First-principles data

Task: estimate the HISS result for MnFe₃Ni₁₂ (space group P4/mmm).
Answer: unit-cell volume 180.1 Å³ and number of atoms in the cell 16

Q: What does OFR2 give for TiNi2Si6 (space group P-3m1)?
A: The unit-cell volume (9 atoms) is 126.2 Å³.

Task: estimate the PET-OMAD-S (machine-learned potential) result for Cu3Bi (space group P63/mmc).
Answer: unit-cell volume (8 atoms) 124.4 Å³

Task: estimate the PBE+D3(BJ) result for Bi₂Sb₂SeTe₅ (space group P2/m).
Answer: unit-cell volume 318.9 Å³ and number of formula units Z 1

Task: estimate the MACE-MPA-0 (machine-learned potential) result for RuCd₂Al (space group Pm).
Answer: unit-cell volume (Z = 2) 159.4 Å³

Task: estimate the rSCAN result for CaAlAg₄ (space group F4̄3m).
Answer: unit-cell volume 475.6 Å³ and number of atoms in the cell 24

Q: What does r2SCAN+U give for Mo₈O₂₁ (space group C2)?
A: The unit-cell volume is 843.3 Å³ and the number of atoms in the cell is 58.

Task: estimate the r2SCAN+rVV10 result for Sr₂MnAs₂ (space group Cmc2₁).
Answer: unit-cell volume (Z = 4) 550.4 Å³ and volume per atom 27.52 Å³

Q: What does r2SCAN+rVV10 give for BaPb6Ti7O21 (space group P4mm)?
A: The unit-cell volume is 439.6 Å³ and the number of atoms in the cell is 35.

Task: estimate the DFT-PBEsol result for Ca2FeO3 (space group Immm) (remark: not the ground state; doubtful: it relaxed to a cell whose proportions differ from the given one's by over 8%).
Answer: unit-cell volume 145.2 Å³ and number of atoms in the cell 12

Task: estimate the DFT-PBEsol result for Mo₄Fe (space group I4/m).
Answer: unit-cell volume (10 atoms) 145.8 Å³

Q: What does EAM (force field) give for Ti (space group Fm3̄m)?
A: The unit-cell volume is 71.39 Å³ and the number of atoms in the cell is 4.

Task: estimate the DFT (LDA) result for MgSnAs2 (space group P3m1).
Answer: unit-cell volume (4 atoms) 107.6 Å³

Task: estimate the r2SCAN+SOC result for BaAuIn₃ (space group I4mm).
Answer: unit-cell volume 277.4 Å³ and number of atoms in the cell 10

Q: What does DFT-PBEsol give for Hf3V (space group Fm-3m)?
A: The unit-cell volume (Z = 4) is 310.5 Å³.

Task: estimate the DFT-PBE result for ordered In₀.₅Ga₀.₂₅Al₀.₂₅N (space group P3m1).
Answer: unit-cell volume 108.5 Å³, number of atoms in the cell 8 and volume per atom 13.57 Å³

Task: estimate the r2SCAN+rVV10 result for CsMnFeSe₃ (space group Ama2).
Answer: unit-cell volume 679.9 Å³, number of formula units Z 4 and volume per atom 28.33 Å³

Task: estimate the r2SCAN+U+rVV10 result for CeMnCl₆ (space group C2/m).
Answer: unit-cell volume 425.3 Å³ and number of formula units Z 2

Task: estimate the DFT-r2SCAN result for Ba₃GeO (space group Pm3̄m).
Answer: unit-cell volume 155.2 Å³, number of atoms in the cell 5 and volume per atom 31.05 Å³

Task: estimate the PET-OMat-S (machine-learned potential) result for Co₅Ir₂ (space group C2/m).
Answer: unit-cell volume (Z = 2) 165.2 Å³

Task: estimate the r2SCAN+rVV10 result for Na₂LiBe₃As₃ (space group P3m1).
Answer: unit-cell volume 157.4 Å³, number of formula units Z 1 and volume per atom 17.49 Å³

Task: estimate the LAK result for MoRu₂Ni (space group P4/mmm).
Answer: unit-cell volume 55.21 Å³ and number of formula units Z 1

Q: What does r2SCAN+rVV10 give for Sr(ClO₂)₂ (space group Ccce)?
A: The unit-cell volume is 430.6 Å³ and the number of formula units Z is 4.

Q: What does DFT-r2SCAN give for Rh₂PdSi (space group Pnma)?
A: The unit-cell volume (Z = 4) is 219.4 Å³.

Q: What does DFT-HSE06 give for Ba2SmInTe5 (space group Cmc21)?
A: The unit-cell volume is 1344 Å³ and the number of atoms in the cell is 36.

Q: What does DFT-PBEsol give for V₃Sb₂ (space group R3̄m)?
A: The unit-cell volume (hexagonal axes) is 520.0 Å³, the number of atoms in the cell is 30 and the volume per atom is 17.33 Å³.

Task: estimate the DFT-r2SCAN result for Nb₄MoGaAl₂ (space group I4/mcm).
Answer: unit-cell volume 533.8 Å³, number of atoms in the cell 32 and volume per atom 16.68 Å³

Q: What does DFT-PBEsol give for PtCoNi₂B₂ (space group Fmm2)?
A: The unit-cell volume is 225.5 Å³ and the number of formula units Z is 4.

Task: estimate the PET-MAD-S 1.6 (machine-learned potential) result for Na₆NI₃ (space group Fm3̄m).
Answer: unit-cell volume (40 atoms) 1214 Å³

Q: What does DFT-PBEsol give for CrPdPt₃ (space group Cm)?
A: The unit-cell volume is 142.9 Å³ and the number of atoms in the cell is 10.

Task: estimate the MACE-MPA-0 (machine-learned potential) result for Li₃PS₄ (space group I4̄2m).
Answer: unit-cell volume 315.7 Å³ and number of formula units Z 2

Q: What does optB88-vdW give for SnO (space group Pmn21) (remark: doubtful: it relaxed to a cell whose proportions differ from the given one's by over 8%)?
A: The unit-cell volume (4 atoms) is 76.44 Å³.